Computed values

formula  space group  functional  result
orthorhombic Ga6RuCo5  Cmmm  DFT-r2SCAN  Co 3d electron count per atom (filled states) 8.0; band center ε_3d − E_F of occupied Co states -1.76 eV; Ru 4d electron count per atom (filled states) 7.6; band center ε_4d − E_F of occupied Ru states -2.67 eV; Ga 4s electron count per atom (filled states) 1.0; band center ε_4s − E_F of occupied Ga states -7.84 eV
tetragonal Al5Mn2Y  I4/mmm  DFT-r2SCAN  Y 4d electron count per atom (filled states) 2.7; band center ε_4d − E_F of occupied Y states -2.23 eV; Mn 3d electron count per atom (filled states) 5.8; band center ε_3d − E_F of occupied Mn states -2.56 eV; Al 3p electron count per atom (filled states) 2.2; band center ε_3p − E_F of occupied Al states -3.25 eV
SrPdSnGe2  I4mm  DFT-r2SCAN  Ge 4s electron count per atom (filled states) 1.6; band center ε_4s − E_F of occupied Ge states -8.23 eV; Ge 4p electron count per atom (filled states) 2.9; band center ε_4p − E_F of occupied Ge states -3.08 eV
Er3FeGe3  Cmcm  DFT-r2SCAN  Ge 4p electron count per atom (filled states) 3.0; band center ε_4p − E_F of occupied Ge states -2.93 eV
rhombohedral Ga2Au4CuSr  R-3m  DFT-r2SCAN  Ga 4p electron count per atom (filled states) 2.6; band center ε_4p − E_F of occupied Ga states -3.48 eV
monoclinic Ba3Sb2Se7  C2/c  r2SCAN+rVV10  Ba 5p electron count per atom (filled states) 6.0; barium 5p band centre (filled states only, valence band top at zero) -12.18 eV; Sb 5s electron count per atom (filled states) 1.8; antimony 5s band centre (filled states only, valence band top at zero) -8.25 eV; Sb 5p electron count per atom (filled states) 2.6; Se 4p electron count per atom (filled states) 4.8
NiErO3 perovskite  P2_1/c  r2SCAN+U  Er 5d electron count per atom (filled states) 1.2; erbium 5d band centre (filled states only, valence band top at zero) -3.59 eV; Ni 3d electron count per atom (filled states) 8.1; nickel 3d band centre (filled states only, valence band top at zero) -3.71 eV; O 2p electron count per atom (filled states) 5.0; oxygen 2p band centre (filled states only, valence band top at zero) -3.01 eV
monoclinic PbCm2Si2S8  Cc  DFT-r2SCAN  Si 3p electron count per atom (filled states) 2.2; S 3p electron count per atom (filled states) 4.6; sulfur 3p band centre (filled states only, valence band top at zero) -2.24 eV
trigonal Mo2CrAgO8  P-3m1  r2SCAN+U  O 2p electron count per atom (filled states) 4.8; oxygen 2p band centre (filled states only, valence band top at zero) -3.20 eV
hexagonal Mg15Si  P-6m2  DFT-r2SCAN  Si 3p electron count per atom (filled states) 4.0; band center ε_3p − E_F of occupied Si states -2.74 eV
tetragonal PdSc3O  I4/mcm  DFT-r2SCAN  Sc 3d electron count per atom (filled states) 1.8; band center ε_3d − E_F of occupied Sc states -1.84 eV; Pd 4d electron count per atom (filled states) 9.2; band center ε_4d − E_F of occupied Pd states -3.35 eV; O 2p electron count per atom (filled states) 5.0; band center ε_2p − E_F of occupied O states -6.72 eV
YSbBr6  C2  r2SCAN+rVV10  Y 4d electron count per atom (filled states) 1.7; Sb 5s electron count per atom (filled states) 2.0; antimony 5s band centre (filled states only, valence band top at zero) -7.42 eV; Sb 5p electron count per atom (filled states) 2.1; Br 4p electron count per atom (filled states) 5.3; bromine 4p band centre (filled states only, valence band top at zero) -2.00 eV
Pt4Cu5Ge  P-1  DFT-r2SCAN  Pt 5d electron count per atom (filled states) 9.1; band center ε_5d − E_F of occupied Pt states -3.48 eV; Cu 3d electron count per atom (filled states) 9.8; band center ε_3d − E_F of occupied Cu states -2.64 eV; Ge 4s electron count per atom (filled states) 1.5; band center ε_4s − E_F of occupied Ge states -9.81 eV
TlAgCd2F8  Pmmm  DFT-r2SCAN  Tl 6s electron count per atom (filled states) 0.7; band center ε_6s − E_F of occupied Tl states -7.77 eV; Tl 6p electron count per atom (filled states) 0.5; band center ε_6p − E_F of occupied Tl states -5.55 eV; Ag 4d electron count per atom (filled states) 9.9; band center ε_4d − E_F of occupied Ag states -0.87 eV
tetragonal AuAgRb2Br6  I4/mmm  r2SCAN+rVV10  Br 4p electron count per atom (filled states) 5.5; bromine 4p band centre (filled states only, valence band top at zero) -2.38 eV
tetragonal CrTl2Br4  I4/mmm  r2SCAN+U+rVV10  Tl 6s electron count per atom (filled states) 2.0; band center ε_6s − E_F of occupied Tl states -5.60 eV; Tl 6p electron count per atom (filled states) 0.8; Cr 3d electron count per atom (filled states) 4.7; band center ε_3d − E_F of occupied Cr states -2.74 eV; Br 4p electron count per atom (filled states) 5.4
cubic Au3BaAs3  Pm-3n  r2SCAN+rVV10  Ba 5p electron count per atom (filled states) 6.0; band center ε_5p − E_F of occupied Ba states -14.28 eV; Au 5d electron count per atom (filled states) 9.5; band center ε_5d − E_F of occupied Au states -5.07 eV; As 4s electron count per atom (filled states) 1.8; band center ε_4s − E_F of occupied As states -11.14 eV
Sn3SeS2  Immm  r2SCAN+rVV10  Sn 5s electron count per atom (filled states) 1.9; band center ε_5s − E_F of occupied Sn states -6.34 eV; Sn 5p electron count per atom (filled states) 1.7; Se 4p electron count per atom (filled states) 4.5; band center ε_4p − E_F of occupied Se states -3.82 eV; S 3p electron count per atom (filled states) 4.6
monoclinic BiSnBa2As  P2_1/m  r2SCAN+rVV10  Ba 5p electron count per atom (filled states) 6.0; band center ε_5p − E_F of occupied Ba states -13.98 eV; Sn 5s electron count per atom (filled states) 1.6; band center ε_5s − E_F of occupied Sn states -7.34 eV; Sn 5p electron count per atom (filled states) 2.8; Bi 6s electron count per atom (filled states) 1.8
trigonal PuBiPbO6  P-31c  r2SCAN+U  Bi 6p electron count per atom (filled states) 1.2; bismuth 6p band centre (filled states only, valence band top at zero) -3.66 eV; Pu 6d electron count per atom (filled states) 1.6; plutonium 6d band centre (filled states only, valence band top at zero) -3.62 eV; Pu 5f electron count per atom (filled states) 4.7; plutonium 5f band centre (filled states only, valence band top at zero) -1.97 eV
monoclinic C8H8Cl2CoN4S2  C2/c  r2SCAN+rVV10  Co 3d electron count per atom (filled states) 7.3; cobalt 3d band centre (filled states only, valence band top at zero) -2.00 eV; C 2p electron count per atom (filled states) 2.4; carbon 2p band centre (filled states only, valence band top at zero) -6.15 eV; N 2p electron count per atom (filled states) 3.3; nitrogen 2p band centre (filled states only, valence band top at zero) -6.35 eV
orthorhombic TiCaO3  Imma  DFT-r2SCAN  Ti 3d electron count per atom (filled states) 2.0; titanium 3d band centre (filled states only, valence band top at zero) -3.23 eV; O 2p electron count per atom (filled states) 5.1; oxygen 2p band centre (filled states only, valence band top at zero) -2.15 eV
triclinic C10H11N3O3  P-1  r2SCAN+rVV10  N 2p electron count per atom (filled states) 2.9; nitrogen 2p band centre (filled states only, valence band top at zero) -5.05 eV
triclinic Sn4LiRb2  P-1  DFT-r2SCAN  Rb 4p electron count per atom (filled states) 6.0; rubidium 4p band centre (filled states only, valence band top at zero) -12.44 eV; Sn 5s electron count per atom (filled states) 1.6; tin 5s band centre (filled states only, valence band top at zero) -6.42 eV; Sn 5p electron count per atom (filled states) 2.8; tin 5p band centre (filled states only, valence band top at zero) -1.88 eV